DFT results

Crystal	Space group	Theory	Result
orthorhombic Ca2YGa4	Immm	DFT (r2SCAN)	absorptive part of the interband relative permittivity at 3 eV 8.9; absorptive part of the interband relative permittivity at 5 eV 7.5
CaPtO3	Cmcm	DFT (LDA)	bulk modulus 183 GPa